K3H2Cl (space group P-3m1)
functional: PBEsol+D3(BJ)-ATM
elastic tensor component C$_{33}$: 28.05 GPa
elastic tensor component C$_{44}$: 14.91 GPa
Poisson's ratio (Voigt–Reuss–Hill average): 0.233
aggregate compressional wave velocity V$_{P}$: 4.176 km s⁻¹
polycrystalline transverse sound velocity: 2.464 km s⁻¹
elastic Debye temperature θ$_{D}$: 283.6 K